Cr2Y2Si2C in C2/m; r2SCAN meta-GGA; energy above hull: 0.0 meV/atom; cohesive energy: 5.19 eV/atom; states at Fermi level: 0.34 per eV per atom; unenhanced Sommerfeld coefficient: 5.67 mJ/(mol K²); density: 4.97 g/cm³